- Hf2TiInC (P4/mmm): DFT (r2SCAN) CIELAB lightness 74, CIELAB a* -1, CIELAB b* (+ yellow, − blue) -6, C* value in CIELAB color space 6
- barium monotelluride (P6_3/mmc), Na dopant on a Ba site: r2SCAN+rVV10 with HSE06 band edges (remark: further charges may be stable) zero-phonon line for electron capture in charge state 0 1.81 eV, lattice relaxation energy for electron capture by the 0 charge state 0.35 eV, mean energy of the phonons coupled to electron capture by a center of charge 0 13 meV, lower limit on the Huang–Rhys factor for electron capture by a center of charge 0 26.6, classical activation energy for non-radiative electron capture by a centre of charge 0 1.51 eV, PL peak position for radiative electron capture by the 0 charge state 1.46 eV